Calculated properties

Mg2Zn3Ga3 (Pmmm) was studied in r²SCAN, where its Zn–Ga nearest-neighbor distance equals 2.80 Å and its Mg–Zn nearest-neighbor distance equals 2.85 Å.

Sc5Te8 (No. 12) was studied in r2SCAN+rVV10, where its Sc–Te nearest-neighbor distance equals 2.84 Å.

Within r²SCAN, PrNaO2 (No. 141) is found to have a Na–O nearest-neighbor distance of 2.42 Å and a Pr–O nearest-neighbor distance of 2.42 Å.

Within r²SCAN, Pd3YSi2 (No. 12) is found to have a Pd–Si nearest-neighbor distance of 2.35 Å, an Y–Si nearest-neighbor distance of 3.04 Å and an Y–Pd nearest-neighbor distance of 3.05 Å.

Rb2YbCdAs2 (P-4m2) was studied in r2SCAN+rVV10, where its Cd–As nearest-neighbor distance equals 2.85 Å, its Yb–As nearest-neighbor distance equals 2.85 Å and its Rb–As nearest-neighbor distance equals 3.62 Å.

InRb6P3 (No. 1) was studied in r2SCAN+rVV10, where its In–P nearest-neighbor distance equals 2.53 Å, its Rb–P nearest-neighbor distance equals 3.29 Å and its smallest rubidium–rubidium separation d_min equals 3.33 Å.

Within r²SCAN, GaAuV (No. 11) is found to have an Au–Ga nearest-neighbor distance of 2.63 Å and a V–Ga nearest-neighbor distance of 2.69 Å.

Tc2O3Cl4 (No. 12) was studied in r2SCAN+rVV10, where its Tc–O nearest-neighbor distance equals 1.82 Å and its Tc–Cl nearest-neighbor distance equals 2.27 Å.